Simulation summary

Q: What does r2SCAN give for SnCa₂SiTe₆ (P1̄, no. 2)?
A: The formation energy is -0.81 eV/atom.

Q: What does r2SCAN+rVV10 give for La₃Sb₂P (Fddd, no. 70)?
A: The formation energy is -1.59 eV/atom.

Q: What does r2SCAN give for Co₂Rh₄Be₃Al₂ intermetallic (I4mm, no. 107)?
A: The formation energy is -0.68 eV/atom.

Q: What does r2SCAN give for Ti₅W₃In₂ intermetallic (R3̄m, no. 166)?
A: The formation energy is -0.06 eV/atom.

Q: What does r2SCAN give for the beryllium hafnium nitride BeHfN₂ (P3m1, no. 156)?
A: The formation energy is -1.46 eV/atom.

Task: estimate the HSE06 result for BeAsP (C2/c, no. 15).
Answer: formation energy -0.29 eV/atom

Q: What does r2SCAN give for PaRbAs₂O₆ (R3̄, no. 148)?
A: The formation energy is -2.31 eV/atom.

Task: estimate the MACE-MPA-0 (machine-learned potential) result for Mg2ScPd (F-43m).
Answer: formation energy -0.41 eV/atom